Computed values

[HSE06 hybrid DFT] La2NiCuGe2 (space group P-6m2): cell volume V (6 atoms) = 130.7 Å³
[MACE-MPA-0 (machine-learned potential)] Zr3Si3N8 (space group C2): unit cell volume = 340.7 Å³, number of atoms in the cell = 28, volume per atom = 12.17 Å³
[r2SCAN meta-GGA] hexagonal V3BiAg2S6 (space group #189): unit cell volume = 219.0 Å³, number of formula units Z = 1
[r2SCAN meta-GGA] tetragonal AlInBeSiP4 (space group #82): unit cell volume = 313.0 Å³, number of atoms in the cell = 16
[DFT (PBEsol)] fcc thorium: cell volume (4 atoms) = 121.6 Å³
[DFT (PBEsol)] monoclinic Pt3Ru5 (space group #12): unit-cell volume (Z = 2) = 222.8 Å³, volume per atom = 13.93 Å³
[PBEsol+U] hexagonal NiCeAs (space group #194): volume of the conventional unit cell (Z = 2) = 111.1 Å³, volume per atom = 18.52 Å³
[r2SCAN meta-GGA] hexagonal AlGaSc (space group #187): cell volume = 53.11 Å³, number of atoms in the cell = 3, volume per atom = 17.70 Å³
[BEEF-vdW] monoclinic CoRhIrV (space group #10): unit cell volume = 52.26 Å³, number of atoms in the cell = 4, volume per atom = 13.07 Å³
[BEEF-vdW] Ba2PtCu (space group R3m): unit cell volume (hexagonal axes) = 456.8 Å³, number of atoms in the cell = 12, volume per atom = 38.07 Å³
[r²SCANh] Cs2NaSb (space group P63/mmc): unit-cell volume (8 atoms) = 366.3 Å³
[r²SCAN+D3(BJ)-ATM] GeO2 (space group I-4m2): cell volume V = 403.6 Å³, number of formula units Z = 8